Computed values

formula; space group; method; remark; result
PuWO6; R-3, No. 148; r²SCAN+U; -; unit-cell volume (hexagonal axes, 24 atoms) 346.6 Å³
NiTi; I4/mmm, No. 139; r2SCAN meta-GGA; -; unit cell volume (32 atoms) 429.1 Å³
Ta4Mo5; I4/mmm; GGA-PBEsol; -; cell volume (18 atoms) 292.5 Å³
Cu2WSe4; I-42m; r²SCAN+rVV10; -; unit cell volume (Z = 2) 328.7 Å³
Ni2PdIn2; P3m1, No. 156; PET-OMat-S (machine-learned potential); -; "unit cell volume 84.67 Å³; number of atoms in the cell 5"
V2Ir3Zn; P4/mmm, No. 123; GGA-PBEsol; -; "volume of the conventional unit cell (Z = 1) 81.11 Å³; volume per atom 13.52 Å³"
Zr6In2H; Fm-3m, No. 225; r2SCAN meta-GGA; -; volume of the conventional unit cell (Z = 4) 718.9 Å³
SrZnSn; P63/mmc, No. 194; PET-OMat-S (machine-learned potential); -; "volume of the unit cell (Z = 2) 170.8 Å³; volume per atom 28.47 Å³"
PtNiCo2; P4mm; GGA-PBE; -; unit-cell volume (Z = 1) 49.13 Å³
Cd3In3P3SeS2; Cm, No. 8; rev-vdW-DF2; -; unit cell volume (Z = 2) 644.7 Å³
Heusler Pd2ZrAl; Fm-3m; HSEsol; -; volume of the unit cell (Z = 4) 258.4 Å³
Zr4Pd3PtSnGeSi2; Cm; GGA-PBEsol; -; "unit-cell volume 921.2 Å³; number of atoms in the cell 48"
C4O2Te4; P21/c; r²SCAN+D3(BJ); -; unit cell volume (Z = 2) 454.4 Å³
Rb4BaMn3F12; Im-3m; r²SCAN+U; -; "unit cell volume (Z = 2) 702.8 Å³; volume per atom 17.57 Å³"
Pb3Hf2O7; I4/mmm, No. 139; SevenNet-l3i5 (machine-learned potential); -; "conventional cell volume (24 atoms) 365.3 Å³; volume per atom 15.22 Å³"
FeCo10Ni; Pmm2; HSE06 hybrid DFT; doubtful: the cell isn't fully relaxed; "unit cell volume 141.5 Å³; number of atoms in the cell 12"
Mg15Ti16RuO48; R3; r2SCAN meta-GGA; -; "cell volume (hexagonal axes) 2446 Å³; number of atoms in the cell 240"
Ni5Si2Te8; R-3m, No. 166; r²SCAN+rVV10; -; "volume of the conventional unit cell (hexagonal axes) 936.9 Å³; number of atoms in the cell 45"
MgCdHgTe3; Cm, No. 8; PET-OMAD-S (machine-learned potential); -; "unit cell volume 408.6 Å³; number of formula units Z 2"
GaHfN2; P3m1, No. 156; r2SCAN meta-GGA; -; "unit cell volume 144.4 Å³; number of atoms in the cell 12"
Ga3Al2NP4; R3m, No. 160; PET-OMAD-S (machine-learned potential); -; "volume of the unit cell (hexagonal axes, 30 atoms) 550.3 Å³; volume per atom 18.34 Å³"
TaRhCo4; F-43m, No. 216; r²SCAN+rVV10; -; "volume of the conventional unit cell 292.5 Å³; number of formula units Z 4"
PbSi4C4Sn; P3m1; PET-OMat-S (machine-learned potential); -; "cell volume (Z = 1) 149.1 Å³; volume per atom 14.91 Å³"
BaGa2Se4; Cccm, No. 66; GGA-PBEsol; -; volume of the unit cell (28 atoms) 787.1 Å³
Gd2Co3Ga; R-3m, No. 166; r2SCAN meta-GGA; -; "unit cell volume (hexagonal axes) 305.1 Å³; number of formula units Z 3"
cubic barium zirconate; -; GGA-PBEsol; -; "volume of the unit cell 73.29 Å³; number of atoms in the cell 5"
CsMnSe2; C2/c; r²SCAN+rVV10; -; "volume of the unit cell 514.4 Å³; number of formula units Z 4"
AgZnF3; Pm-3m, No. 221; DFT-LDA; -; "volume of the unit cell 60.04 Å³; number of formula units Z 1"
InIBr; C2, No. 5; r²SCAN+rVV10; -; unit-cell volume (Z = 4) 477.2 Å³
Ba2PdTe; R-3m, No. 166; rMS-RPBEl; -; "unit-cell volume (hexagonal axes) 487.1 Å³; number of atoms in the cell 12; volume per atom 40.60 Å³"
PrMn2SiGe; Cmcm; MACE-MPA-0 (machine-learned potential); -; "volume of the conventional unit cell 352.6 Å³; number of atoms in the cell 20; volume per atom 17.63 Å³"
SrBe3O4; P-62c, No. 190; r2SCAN meta-GGA; -; "cell volume V 162.7 Å³; number of formula units Z 2"